Computed values

r²SCAN+rVV10 with HSE06 band edges predicts that a cubic GeTe(110)/La2Hf2O7(110) junction has a valence band offset of GeTe with respect to La2Hf2O7 of 3.23 eV and a conduction band offset of GeTe with respect to La2Hf2O7 of -2.40 eV.
r²SCAN+rVV10 with HSE06 band edges gives a NaCl(100)/PdS2(001) junction a valence band offset of NaCl with respect to PdS2 of -2.45 eV and a conduction band offset of NaCl with respect to PdS2 of 3.33 eV.
r²SCAN+rVV10 with HSE06 band edges gives a Sr3V2O8(01-12)/Si(110) junction a valence band offset of Sr3V2O8 with respect to Si of -3.89 eV and a conduction band offset of Sr3V2O8 with respect to Si of 0.229 eV.
r²SCAN+rVV10 with HSE06 band edges gives R-3c AlF3(10-11) on P4/mmm Ca3BN3(110) a valence band offset of AlF3 with respect to Ca3BN3 of -6.00 eV and a conduction band offset of AlF3 with respect to Ca3BN3 of 3.46 eV.
r²SCAN+rVV10 with HSE06 band edges predicts that F-43m GaP(110) on I41/amd TiO2(112), fit 2 has a valence band offset of GaP with respect to TiO2 of 3.02 eV and a conduction band offset of GaP with respect to TiO2 of 1.64 eV.
DFT-HSE06 predicts that a CuGaS2(110)/ZnGeP2(110) junction (remark: not checked against measurements) has a valence band offset of CuGaS2 with respect to ZnGeP2 of -0.27 eV and a conduction band offset of CuGaS2 with respect to ZnGeP2 of 0.05 eV.
r²SCAN+rVV10 with HSE06 band edges gives a NbO2(100)/c-BN(110) junction a valence band offset of NbO2 with respect to BN of 1.15 eV and a conduction band offset of NbO2 with respect to BN of -3.13 eV.
As measured, the interface of InP with CdS has a valence band offset of 0.77 eV (InP's edge is the higher, (110) face, crystalline CdS on InP(110), photoemission). DFT-HSE06 predicts that an InP(100)/cubic CdS(100) junction, fit 2 has a valence band offset of InP with respect to CdS of 0.65 eV.
r²SCAN+rVV10 with HSE06 band edges predicts that a LaSF(001)/Ba2ZnO3(001) junction has a valence band offset of LaSF with respect to Ba2ZnO3 of 0.69 eV and a conduction band offset of LaSF with respect to Ba2ZnO3 of -1.43 eV.
r²SCAN+rVV10 with HSE06 band edges gives an AlAs(110)/ZnSiAs2(101) junction a valence band offset of AlAs with respect to ZnSiAs2 of -0.46 eV and a conduction band offset of AlAs with respect to ZnSiAs2 of -0.17 eV.
r²SCAN+rVV10 with HSE06 band edges predicts that a SrS(100)/AgGaS2(101) junction has a valence band offset of SrS with respect to AgGaS2 of -0.28 eV and a conduction band offset of SrS with respect to AgGaS2 of 0.87 eV.
r²SCAN+rVV10 with HSE06 band edges gives a KCl(100)/Bi12GeO20(100) junction a valence band offset of KCl with respect to Bi12GeO20 of -1.07 eV and a conduction band offset of KCl with respect to Bi12GeO20 of 2.16 eV.